Computed values

Formula	Space group	Theory	Result
tetragonal ordered HgSn0.5Ge0.5As2	I-4, no. 82	PET-MAD-S 1.6 (machine-learned potential)	conventional cell volume (16 atoms) 430.5 Å³
hexagonal TaNiAs	P63/mmc, no. 194	r²SCAN	conventional cell volume (Z = 2) 86.58 Å³; volume per atom 14.43 Å³
MgPtGa	P63/mmc	r²SCAN	conventional cell volume 96.94 Å³; number of formula units Z 2; volume per atom 16.16 Å³
SiSn	P63mc	PBE	conventional cell volume 112.7 Å³; number of formula units Z 2